Simulation summary

Calculations on Sr₂VGeO₆ (Fm3̄m) (+0.75% shear strain between [001] and [110]) with DFT (r2SCAN) (remark: doubtful) yield a shortest O–X distance (X in the first shell) of 1.880 Å and a maximum distance from O to its first-shell neighbors of 1.954 Å.

Calculations on wolframite-type InVO₄ (P2/c) with DFT (r2SCAN) yield a shortest O–X distance (X in the first shell) of 1.743 Å and a maximum distance from O to its first-shell neighbors of 2.328 Å.